DFT results

According to PBEsol+DMFT, CrOs3Al2 (Cmmm) has a maximum dynamically screened moment of a d shell in the paramagnetic state of 0.721 μB, a largest instantaneous d-shell magnetic moment of 2.004 μB and a quasiparticle mass enhancement of 1.320.

According to PBEsol+DMFT, tetragonal ordered Nb3Al0.5Ga0.5 (#115) has a maximum dynamically screened moment of a d shell in the paramagnetic state of 0.184 μB, a largest instantaneous d-shell magnetic moment of 1.742 μB and a quasiparticle mass enhancement of 1.133.

At the PBEsol+DMFT level, tetragonal LaCo2Ag (#123) shows a maximum dynamically screened moment of a d shell in the paramagnetic state of 0.740 μB, a largest instantaneous d-shell magnetic moment of 1.506 μB and a quasiparticle mass enhancement of 2.385.

According to PBEsol+DMFT, cubic FeIn (#221) has a maximum dynamically screened moment of a d shell in the paramagnetic state of 1.775 μB, a largest instantaneous d-shell magnetic moment of 2.289 μB and a quasiparticle mass enhancement of 3.650.

According to PBEsol+DMFT, orthorhombic Hf3Nb3Pt2 (#25) has a maximum dynamically screened moment of a d shell in the paramagnetic state of 0.127 μB, a largest instantaneous d-shell magnetic moment of 1.747 μB and a quasiparticle mass enhancement of 1.070.

At the PBEsol+DMFT level, tetragonal Rh6CuNiAl4 (#139) shows a maximum dynamically screened moment of a d shell in the paramagnetic state of 0.785 μB and a largest instantaneous d-shell magnetic moment of 1.152 μB.

According to PBEsol+DMFT, tetragonal Ta3W4Mo (#123) has a maximum dynamically screened moment of a d shell in the paramagnetic state of 0.028 μB and a largest instantaneous d-shell magnetic moment of 1.718 μB.

According to PBEsol+DMFT, L12 Mn3Ge (Pm-3m) has a maximum dynamically screened moment of a d shell in the paramagnetic state of 2.844 μB and a largest instantaneous d-shell magnetic moment of 3.205 μB.

At the PBEsol+DMFT level, SrRuO3 (I4/mcm) (at 3 GPa) shows a maximum dynamically screened moment of a d shell in the paramagnetic state of 1.174 μB, a largest instantaneous d-shell magnetic moment of 1.834 μB and a quasiparticle mass enhancement of 2.522.

According to PBEsol+DMFT, Pt substituting for Ni in NiC2N2S2 (C2/m) (1 in 4) has a maximum dynamically screened moment of a d shell in the paramagnetic state of 1.762 μB and a largest instantaneous d-shell magnetic moment of 1.844 μB.

At the PBEsol+DMFT level, 2H-NbS2 (P63/mmc) shows a maximum dynamically screened moment of a d shell in the paramagnetic state of 0.248 μB and a largest instantaneous d-shell magnetic moment of 1.692 μB.

At the PBEsol+DMFT level, tetragonal SmMn2Sn2 (#139) shows a maximum dynamically screened moment of a d shell in the paramagnetic state of 3.374 μB and a largest instantaneous d-shell magnetic moment of 3.550 μB.

At the PBEsol+DMFT level, rhombohedral VB2 (#166) shows a maximum dynamically screened moment of a d shell in the paramagnetic state of 0.062 μB, a largest instantaneous d-shell magnetic moment of 1.766 μB and a quasiparticle mass enhancement of 1.178.

At the PBEsol+DMFT level, rhombohedral W7Rh6 (#166) (constrained to the Hf7Rh6 lattice) shows a maximum dynamically screened moment of a d shell in the paramagnetic state of 0.069 μB, a largest instantaneous d-shell magnetic moment of 1.303 μB and a quasiparticle mass enhancement of 1.058.

At the PBEsol+DMFT level, trigonal TiVSTe3 (#156) (constrained to the TiTaSTe3 lattice) shows a maximum dynamically screened moment of a d shell in the paramagnetic state of 1.599 μB, a largest instantaneous d-shell magnetic moment of 2.296 μB and a quasiparticle mass enhancement of 2.669.

At the PBEsol+DMFT level, tetragonal Ag4CoAl5 (#123) shows a maximum dynamically screened moment of a d shell in the paramagnetic state of 0.325 μB, a largest instantaneous d-shell magnetic moment of 1.318 μB and a quasiparticle mass enhancement of 1.298.